With r2SCAN+rVV10, we obtain for C18H14FN3O2S2 (P-1, triclinic) a conventional cell volume (80 atoms) of 806.4 Å³.

With r2SCAN, we obtain for Mo9Si (I4_1/a, tetragonal) a conventional cell volume (40 atoms) of 610.8 Å³.

With r2SCAN+SOC, we obtain for TiTa2Si2C5 (P3m1, trigonal) a conventional cell volume (10 atoms) of 123.6 Å³.

Calculations on RuS2 (Pnnm, orthorhombic) with PBEsol yield a conventional cell volume of 90.06 Å³, a number of formula units Z of 2 and a volume per atom of 15.01 Å³.

With LDA, we obtain for SiC (P4_122, tetragonal) a conventional cell volume (Z = 4) of 85.86 Å³ and a volume per atom of 10.73 Å³.

With PBEsol, we obtain for AgVS2 (R3m, rhombohedral) a conventional cell volume (hexagonal axes) of 186.7 Å³ and a number of formula units Z of 3.

Calculations on Sn2PbSi (P3m1, trigonal) with PBE yield a conventional cell volume (Z = 2) of 269.8 Å³ and a volume per atom of 33.72 Å³.

With r2SCAN+rVV10, we obtain for SrCoB (P4/nmm, tetragonal) a conventional cell volume of 115.0 Å³ and a number of atoms in the cell of 6.

With PBEsol, we obtain for Mg3AsCl3 (Pm, monoclinic) a conventional cell volume of 198.8 Å³ and a number of atoms in the cell of 7.

With r2SCAN, we obtain for TiVAu (P4/nmm) a conventional cell volume of 96.96 Å³ and a number of atoms in the cell of 6.

With PET-OMat-S+D3(BJ) (machine-learned potential), we obtain for ordered YSc0.5In0.5N2 (Cccm, orthorhombic) a conventional cell volume of 423.3 Å³ and a number of atoms in the cell of 32.

Calculations on phenakite-type Li2BeF4 with PET-OMATPES (a learned potential that was trained on r2SCAN), at its own relaxed structure and not DFT's yield a conventional cell volume (hexagonal axes) of 1336 Å³ and a number of atoms in the cell of 126.

Calculations on ordered W0.5Mo0.5SSe (P-6m2, hexagonal) with PBE+D3(BJ) yield a conventional cell volume of 111.0 Å³ and a number of atoms in the cell of 6.

Calculations on Sr2AgCuBi2 (Amm2, orthorhombic) with PBEsol yield a conventional cell volume of 337.0 Å³, a number of formula units Z of 2 and a volume per atom of 28.09 Å³.

With HSE06+D3, we obtain for CSe2 (P4_2/mnm, tetragonal) a conventional cell volume (Z = 2) of 214.1 Å³ and a volume per atom of 35.69 Å³.

With SevenNet-0 (machine-learned potential), we obtain for K3TaSeTe3 (R3m, rhombohedral) a conventional cell volume (hexagonal axes, 24 atoms) of 908.1 Å³.